## Co2RhAl3 (P4/mmm)
PBEsol+DMFT results
Sommerfeld coefficient γ: 9.750 mJ/(mol K²)

## TiPtSe₃Te (Cm, No. 8), at p = 1.5 GPa
PBEsol+DMFT results
Sommerfeld coefficient γ: 2.466 mJ/(mol K²)